{"compound": "BaSrAg2P2", "space_group": "P-3m1", "system": "-2.4% biaxial strain in the (0001) plane", "method": "N12", "cell volume per atom [Å³ per atom]": 22.9}